Calculated properties

NiCu₅Al₆ (Cmmm), neutral vacant aluminum site (VAl) (next to 6 Al, 6 Cu and 2 Ni), 36-atom cell by r2SCAN meta-GGA -> maximum change in position of a host atom 0.231 angstrom
K3NaMo2O8 (P-3m1), neutral F interstitial, 42-atom cell by HSE06 hybrid DFT -> maximum change in position of a host atom 2.192 angstrom
Nb₆CP₂ (C2/m), neutral vacant niobium site (VNb) (14-fold site), 27-atom cell by r2SCAN meta-GGA -> maximum change in position of a host atom 0.078 angstrom
Cu₂ZnSnS₄ (P4̄2c), neutral zinc interstitial (Znᵢ), 32-atom cell by r2SCAN meta-GGA -> maximum change in position of a host atom 3.234 angstrom